Computed values

formula; space group; functional; remark; result
Au3Sn2Ge2; C2/m; DFT-r2SCAN; -; "shear modulus of elasticity 16.5 GPa; modulus of elasticity 46.0 GPa; Poisson's ratio 0.40; calculated density 10.6 g/cc; bulk modulus 72.1 GPa; universal elastic anisotropy (AU) 3.1"
Rb2PtP2; Cmcm; r2SCAN+rVV10; -; average electron effective mass 0.97 mₑ
Cu2TeI4; I4/m; r2SCAN+rVV10; -; "basal-plane hole effective mass 4.5 mₑ; hole effective mass along the c axis 0.70 mₑ"
LaAg3P2S8; C2/c; DFT-r2SCAN; without LO-TO splitting; ω_max(Γ) 566 cm⁻¹